GGA-PBEsol predicts that LaScAl2 in #123 has a formation energy of -0.4 eV/atom.
r²SCAN predicts that KPuSnF6 in #143 has a formation energy of -3.3 eV/atom.
r²SCAN gives TiWMn in #107 a formation energy of 0.0 eV/atom.
HSE06+D3 predicts that Ga3Sb(NO2)4(NO3)16 in #82 has a formation energy of -0.4 eV/atom.
r²SCAN predicts that PdPt4Cu4 in #139 has a formation energy of -0.1 eV/atom.
r²SCAN predicts that BaSO4 in I41/amd has a formation energy of -2.4 eV/atom. In the lab, BaSO4 (barite, Pnma) shows a formation enthalpy of -1473 kJ/mol (298 K).
mBEEF predicts that Sr4BiSbBr2 in #10 (1 + 1 superlattice) (remark: doubtful: it includes the strain energy of another functional's geometry) has a formation energy of -1.6 eV/atom.
HSE06 predicts that GaAl3As2Sb2 in P3m1 has a formation energy of -0.4 eV/atom.
r²SCAN predicts that Ti12NiZn3 in #123 has a formation energy of -0.1 eV/atom.
rSCAN predicts that MgSiBi2 in #123 (remark: doubtful: it includes the strain energy of another functional's geometry) has a formation energy of 0.4 eV/atom.
LDA predicts that ZrMo2C in P63/mmc (remark: doubtful: it includes the strain energy of another functional's geometry) has a formation energy of -0.1 eV/atom.
HSE06 predicts that Cu6Cd3Sb4S12 in #146 has a formation energy of -0.4 eV/atom.
RPA@r²SCAN predicts that AlCoB in P4/nmm has a formation energy of -0.2 eV/atom.
r²SCAN predicts that TbTiTaN4 in #14 has a formation energy of -1.6 eV/atom.
r²SCAN gives SrC6Br in #187 a formation energy of -0.5 eV/atom.
r²SCAN+rVV10 gives BaCuSbSe3 in #11 a formation energy of -1.0 eV/atom.